Simulation summary

At the PBEsol level, tetragonal Cu2HgSiS4 (space group I-42m, tetragonal) shows a volume of the conventional unit cell of 301.1 Å³ and a number of atoms in the cell of 16.
According to PBE+D3(BJ), trigonal Mo2SSe2Te (space group P3m1, trigonal) has a volume of the unit cell of 241.1 Å³ and a number of formula units Z of 2.
At the PET-OMat-S (machine-learned potential) level, orthorhombic In2Ga2AlSb5 (space group C2221, orthorhombic) shows a unit cell volume (40 atoms) of 1303 Å³.
According to PBEsol, orthorhombic Th4N2Bi2SO (space group C222, orthorhombic) has a unit cell volume (Z = 2) of 453.7 Å³.
According to r²SCANh, triclinic LiFe(SO4)F (space group P-1, triclinic) has a cell volume (Z = 8) of 702.1 Å³.
At the PET-MAD-S 1.6+D3(BJ) (machine-learned potential) level, rhombohedral In5P2Sb3 (space group R3m, rhombohedral) shows a conventional cell volume (hexagonal axes, 30 atoms) of 916.7 Å³ and a volume per atom of 30.56 Å³.
According to LDA, CsCl-type VFe has a volume of the conventional unit cell (2 atoms) of 22.19 Å³.
At the LDA level, tetragonal Co4InSn2Sb (space group I4/mmm, tetragonal) shows a unit cell volume (16 atoms) of 257.5 Å³.
According to PET-OMAD-S (machine-learned potential), monoclinic Sn3Se4 (space group C2/m, monoclinic) has a cell volume V of 380.2 Å³, a number of atoms in the cell of 14 and a volume per atom of 27.16 Å³.
According to PBEsol, rhombohedral Ti2GaP (space group R-3m, rhombohedral) has a unit cell volume (hexagonal axes) of 191.8 Å³ and a number of atoms in the cell of 12.
According to r²SCAN+U+rVV10, rhombohedral TiV2O7 (space group R-3, rhombohedral) has a cell volume (hexagonal axes, 240 atoms) of 3554 Å³.
According to BEEF-vdW, tetragonal Ga2GeTe (space group I-42d, tetragonal) has a unit cell volume of 454.3 Å³ and a number of atoms in the cell of 16.
According to GAM, tetragonal IrCuAl2 (space group P4/mmm, tetragonal) has a unit cell volume of 53.83 Å³ and a number of formula units Z of 1.
At the r2SCAN level, cubic RhIrGa2 (space group Fm-3m, cubic) shows a unit cell volume (16 atoms) of 219.4 Å³.
At the HSE06 level, tetragonal Au2ZnCl4 (space group I-42m, tetragonal) shows a conventional cell volume of 397.6 Å³ and a number of formula units Z of 2.
According to GFN1-xTB (tight binding), hexagonal Mo3SnS8 (space group P-6m2, hexagonal) (remark: doubtful: it relaxed to a cell whose proportions differ from the given one's by over 8%) has a volume of the unit cell (12 atoms) of 210.0 Å³ and a volume per atom of 17.50 Å³.
According to PET-MAD-S 1.6 (machine-learned potential), Sc2AgCu (space group P4mm) has a unit-cell volume of 75.81 Å³, a number of atoms in the cell of 4 and a volume per atom of 18.95 Å³.
At the rVV10 level, trigonal SiBi4Se7 (space group P-3m1, trigonal) shows a unit-cell volume of 342.6 Å³, a number of atoms in the cell of 12 and a volume per atom of 28.55 Å³.
At the rev-vdW-DF2 level, rhombohedral Y2PtTe (space group R3m, rhombohedral) shows a unit cell volume (hexagonal axes) of 327.0 Å³, a number of formula units Z of 3 and a volume per atom of 27.25 Å³.
At the r2SCAN level, rhombohedral Hg2SeTe (space group R3m, rhombohedral) shows a cell volume (hexagonal axes, 24 atoms) of 779.3 Å³.
At the MACE-MPA-0 (machine-learned potential) level, orthorhombic In4AuSbAs4 (space group Imm2, orthorhombic) shows a cell volume V of 598.9 Å³, a number of formula units Z of 2 and a volume per atom of 29.94 Å³.
At the MACE-MPA-0 (machine-learned potential) level, tetragonal TiCo3Ga4 (space group P4/mmm, tetragonal) shows a unit-cell volume (Z = 1) of 103.3 Å³.
According to HSE06, tetragonal Mo2Si (space group I4/mcm, tetragonal) has a cell volume (12 atoms) of 170.8 Å³.
According to optB86b-vdW, Ti3In (space group P4/mmm) has a volume of the conventional unit cell of 71.96 Å³ and a number of formula units Z of 1.
At the PET-OMAD-S (machine-learned potential) level, Zr2Ta2Cu (space group I4/mmm) shows a volume of the conventional unit cell of 181.8 Å³, a number of atoms in the cell of 10 and a volume per atom of 18.18 Å³.
At the r2SCAN level, LaY2Fe4Rh2GeSi5 (space group Cmcm) shows a conventional cell volume (60 atoms) of 995.4 Å³.
According to BLYP, Zr3Ga5 (space group Pmmm) has a unit cell volume (8 atoms) of 155.5 Å³.
According to r2SCAN, rhombohedral MgIn2N2 (space group R-3m, rhombohedral) has a volume of the unit cell (hexagonal axes) of 217.8 Å³ and a number of atoms in the cell of 15.
According to WC, rutile MgF2 (space group P42/mnm, tetragonal) has a cell volume V of 66.86 Å³, a number of formula units Z of 2 and a volume per atom of 11.14 Å³.
According to LDA, trigonal Ga4TeSe2S (space group P3m1, trigonal) has a unit cell volume (8 atoms) of 194.3 Å³.
At the PBE level, triclinic CuGa2Al3O8 (space group P1, triclinic) shows a conventional cell volume (14 atoms) of 144.3 Å³.
According to r2SCAN, SrPdAgGa2 (space group I-4m2) has a unit-cell volume (10 atoms) of 209.5 Å³.